Simulation summary

orthorhombic AlIn₃P₂N₂ [Cmm2, no. 35] / LDA / unit cell volume: 291.0 Å³ / number of atoms in the cell: 16
orthorhombic Pt₄VMnTa₂ [Cmmm, no. 65] / HSEsol / unit cell volume (Z = 2): 238.7 Å³ / volume per atom: 14.92 Å³